First-principles data

Crystal & Space group & Case & Method & Capacity on filling it with Li [mAh/g] \\
\hline
AlCrVO$_7$ & P2$_1$/c, No. 14 & element: Li & derived from the filling of voids (a learned potential's choice of filling) & 108 \\